First-principles data

r²SCAN gives DyRhSn (P-62m) a ħω_p (intraband, unscreened) of 3.39 eV, a smallest principal value of unscreened ħω_p of 2.77 eV, a lowest plasmon frequency of 14.81 eV, a total solar absorptance of an opaque surface of 50 %, a visible transmittance T_vis at a film thickness of 10 nm of 24 % and a width of the hyperbolic region of 0.00 eV.

r²SCAN predicts that LaIrZn11 (C2/m) has a calculated electronic band gap E_g with SOC included of 0.00 eV.

rVV10 predicts that C8H26Al2N4 (P-1) (P = 4.5 GPa) has a harmonic mean of the directional hole effective masses of 2.819 m_e.

r²SCAN predicts that Sc2Ni2Ag (P4/mbm) has a B_0 of 109 GPa.

GGA-PBEsol gives KLaTi2O6 (P4/mmm) a calculated E_g^dir of 2.018 eV.

r²SCAN gives HfTi4Os (C2/m) a N(E_F) including spin-orbit coupling of 0.78 per eV per atom and a spin-orbit-corrected cohesive energy E_coh of 5.69 eV atom⁻¹.

r²SCAN+rVV10 gives MgAl2SnSb4 (I-4) a V/N of 31.6 A^3/atom.

r²SCAN+rVV10 gives PtS(101) with a rhombohedral Al2O3(01-12) overlayer a work of separation per unit area of 0.850 J/m^2, a minimum distance across the interface d_min of 2.24 Å and a dipole-induced potential shift at the interface of -0.351 eV.

r²SCAN gives Mg8Ga2Al (Immm) a formation energy per atom of -0.06 eV atom⁻¹.

r²SCAN with HSE06 band edges gives the point defect V_N in Zn2GeSiN4 (I-4) (at the chemical potentials of the host's decomposition phases) a defect formation energy with E_F halfway between the VBM and CBM of 2.38 eV.

r²SCAN predicts that HfZrPtCu (Amm2) has an absolute value of the nuclear quadrupole coupling constant of zirconium of 17.3 MHz, a highest zero-field quadrupole resonance frequency of the Zr nuclei of 4.97 MHz, an electric field gradient (EFG) V_zz at copper nuclei of 3.89 ×10²¹ V/m², an EFG asymmetry parameter η at the Cu site of 0.47, an absolute value of the nuclear quadrupole coupling constant of copper of 20.7 MHz and a highest zero-field quadrupole resonance frequency of the Cu nuclei of 10.7 MHz.

mBEEF predicts that RbLiGeF6 (P312) has a conduction-band effective mass of 0.67 m_e.

r²SCAN gives Y3Pd3Ga (C2/m) an electric field gradient (EFG) V_zz at gallium nuclei of -1.49 ×10²¹ V/m², an EFG asymmetry parameter η at the Ga site of 0.80, an absolute value of the nuclear quadrupole coupling constant of gallium of 6.15 MHz and a highest zero-field quadrupole resonance frequency of the Ga nuclei of 3.39 MHz.

PET-OMAD-S (machine-learned potential) predicts that a (11-20)-oriented surface of Ta2TiSiC4 (P3m1) (thickness t = 8.2 Å) has a surface formation energy of 2.12 J/m^2.

r²SCAN+rVV10 predicts that BaSr3Te4 (Pm-3m) (for T = 600 K) has a phonon frequency below which 50% of the heat is carried for a grain size of 100 nm of 56 cm⁻¹ and a phonon frequency below which 90% of the heat is carried for a grain size of 100 nm of 85 cm⁻¹.

r²SCAN predicts that NaCuO (I4/mmm) (element: Na) has a calculated band gap after complete Na removal of 0.00 eV.

HSE gives La3Rh7Ir2 (R-3m) a calculated VBM–CBM gap of 0.00 eV.

HSE06 with spin–orbit coupling predicts that hole carriers in Se2O5 (P2_1/c) has a max. power factor/τ (T = 300 K) of 8.1 ×10¹⁰ W/(m K² s), a max. power factor/τ (T = 600 K) of 16 ×10¹⁰ W/(m K² s) and a max. power factor/τ (T = 900 K) of 20 ×10¹⁰ W/(m K² s).

r²SCAN predicts that a (11-20)-oriented surface of Ba2PtAl (R3m) (thickness t = 4.4 Å) has a surface formation energy of 0.44 J/m^2.

r²SCAN predicts that NbNi3 (Pmmn) has an interband imaginary permittivity ε″ at 0.5 eV of 39, an interband imaginary permittivity ε″ at 0.75 eV of 34, an interband imaginary permittivity ε″ at 1 eV of 32, an interband imaginary permittivity ε″ at 1.25 eV of 36, an interband imaginary permittivity ε″ at 1.5 eV of 35 and an interband imaginary permittivity ε″ at 2 eV of 34.

GGA-PBEsol predicts that a (010)-oriented surface of MgBeSe2 (Cm) (thickness t = 7.7 Å) has a calculated VBM–CBM gap of 2.91 eV.

r²SCAN gives Y2CuAs2 (P6_3/mmc) an electric field gradient (EFG) V_zz at yttrium nuclei of 0.19 ×10²¹ V/m², an EFG asymmetry parameter η at the Y site of 0.00, an electric field gradient (EFG) V_zz at copper nuclei of 3.02 ×10²¹ V/m², an EFG asymmetry parameter η at the Cu site of 0.00, an absolute value of the nuclear quadrupole coupling constant of copper of 16.0 MHz and a highest zero-field quadrupole resonance frequency of the Cu nuclei of 8.02 MHz.

r²SCAN predicts that Sr3CaPu2N6 (C2/m) has an electron DOS mass m_de of 5.0 m_e, a N_c at 300 K of 2.8e+20 per cm³, a separation between the lowest conduction band and the next one of the same spin of 0.01 eV, a ΔE from CBM to opposite-spin CBM of 0.44 eV, an effective mass of a hole (m*_h) of 1.1 m_e and a density of states effective mass of holes of 0.71 m_e.

In the lab, AlBr3 (P21/c) shows a cohesive energy of 2.95 eV per atom (heats of formation) and a density of 3.205 g/cm³ (291 K). r²SCAN+rVV10 gives AlBr3 (C2/m) an energy above hull (E_hull) of 0.0 meV/atom, an atomisation energy per atom of 3.29 eV atom⁻¹ and a mass density of 4.12 g cm⁻³.